Simulation summary

V2N (P42/mnm)
functional: PBEsol+DMFT
electronic heat capacity coefficient γ: 9.177 mJ/(mol K²)

Co5Al4Sn (P4/mmm, #123)
functional: PBEsol+DMFT
electronic heat capacity coefficient γ: 14.26 mJ/(mol K²)

LaCoSb2 (P4/nmm, #129)
functional: PBEsol+DMFT
electronic heat capacity coefficient γ: 19.648 mJ/(mol K²)

PrFe2 (Fd-3m)
functional: PBEsol+DMFT
electronic heat capacity coefficient γ: 45.93 mJ/(mol K²)

CrRhNi2 (F222, #22), +1.2% (001) biaxial strain
functional: PBEsol+DMFT
electronic heat capacity coefficient γ: 36.884 mJ/(mol K²)

TiZnGa (11-20) (P63/mmc, #194), 4.2 Å thick
functional: PBEsol+DMFT
electronic heat capacity coefficient γ: 13.848 mJ/(mol K²)

2H-NbS2 (P63/mmc)
functional: PBEsol+DMFT
electronic heat capacity coefficient γ: 7.725 mJ/(mol K²)
measured: Sommerfeld coefficient 18 mJ/(mol K²) (2H, approximate value)

Ir4PdNi (Amm2, #38)
functional: PBEsol+DMFT
electronic heat capacity coefficient γ: 21.162 mJ/(mol K²)

MoV2S6 (R-3, #148), +1.6% [11-20] uniaxial strain
functional: PBEsol+DMFT
electronic heat capacity coefficient γ: 21.987 mJ/(mol K²)

ZrTaReMoS8 (Pmm2, #25)
functional: PBEsol+DMFT
electronic heat capacity coefficient γ: 9.13 mJ/(mol K²)

PdGaTe4 (P-1, #2)
functional: PBEsol+DMFT
electronic heat capacity coefficient γ: 7.728 mJ/(mol K²)

La2Rh3Ge (R-3m, #166)
functional: PBEsol+DMFT
electronic heat capacity coefficient γ: 7.632 mJ/(mol K²)

Mn3Fe3Co2Ni2 (P4mm, #99), -1.5% (001) biaxial strain
functional: PBEsol+DMFT
electronic heat capacity coefficient γ: 104.8 mJ/(mol K²)

Ti2Cu (Fmmm)
functional: PBEsol+DMFT
electronic heat capacity coefficient γ: 3.888 mJ/(mol K²)

Heusler HfNi2Al (Fm-3m)
functional: PBEsol+DMFT
electronic heat capacity coefficient γ: 7.848 mJ/(mol K²)
measured: Sommerfeld coefficient 10.848 mJ/(mol K²) (Heusler)

TiCu2Ag6 (Immm, #71)
functional: PBEsol+DMFT
electronic heat capacity coefficient γ: 28.557 mJ/(mol K²)

Sr2Co2CP2 (C2/m)
functional: PBEsol+DMFT
electronic heat capacity coefficient γ: 14.098 mJ/(mol K²)

RuIr3 (Cmmm, #65)
functional: PBEsol+DMFT
electronic heat capacity coefficient γ: 8.840 mJ/(mol K²)

La2Co2Ge2N (C2/m)
functional: PBEsol+DMFT
electronic heat capacity coefficient γ: 22.400 mJ/(mol K²)

Nb3Mo3Al2 (R32, #155)
functional: PBEsol+DMFT
electronic heat capacity coefficient γ: 21.200 mJ/(mol K²)

Mn2GeAl (P4/mmm, #123)
functional: PBEsol+DMFT
electronic heat capacity coefficient γ: 36.368 mJ/(mol K²)

Ta3Nb2Zn (P4/mmm)
functional: PBEsol+DMFT
electronic heat capacity coefficient γ: 14.796 mJ/(mol K²)

Zr2MoB6 (P6/mmm)
functional: PBEsol+DMFT
electronic heat capacity coefficient γ: 12.348 mJ/(mol K²)

ReVB2 (Amm2, #38)
functional: PBEsol+DMFT
electronic heat capacity coefficient γ: 5.524 mJ/(mol K²)

NiRu (Pm-3m, #221), at the lattice parameters of NiMn
functional: PBEsol+DMFT
electronic heat capacity coefficient γ: 7.562 mJ/(mol K²)

Hf3VPt4 (I4mm, #107)
functional: PBEsol+DMFT
electronic heat capacity coefficient γ: 25.512 mJ/(mol K²)

Ru
functional: PBEsol+DMFT
electronic heat capacity coefficient γ: 2.169 mJ/(mol K²)
measured: Sommerfeld coefficient 2.8 mJ/(mol K²) (A3)

ordered Hf0.5ZrTi0.5N (Amm2, #38)
functional: PBEsol+DMFT
electronic heat capacity coefficient γ: 3.996 mJ/(mol K²)

PrNiO3 (R-3c, #167)
functional: PBEsol+DMFT
electronic heat capacity coefficient γ: 12.955 mJ/(mol K²)

IrNiAg3Pt2 (Cm, #8), at the lattice parameters of IrNiCu2Ag3
functional: PBEsol+DMFT
electronic heat capacity coefficient γ: 29.302 mJ/(mol K²)

MgLaNi2P2 (P-3m1)
functional: PBEsol+DMFT
electronic heat capacity coefficient γ: 7.434 mJ/(mol K²)

Rh4Pd (Immm, #71)
functional: PBEsol+DMFT
electronic heat capacity coefficient γ: 21.000 mJ/(mol K²)